Calculated properties

MgSiSe$_3$ (#14)
functional: r2SCAN+rVV10
B/G: 1.76
longitudinal speed of sound: 3.43 km s⁻¹
shear-wave speed c$_s$: 1.95 km s⁻¹
v$_m$: 2.17 km s⁻¹
θ$_D$: 219 K
amorphous limit of the lattice thermal conductivity: 0.47 W/(m K)